Simulation summary

Formula & Space group & Functional & Spin magnetization μ₀M [T] \\
\hline
CrTiMoO6 & P42nm & r2SCAN + spin-orbit coupling & 0.49 \\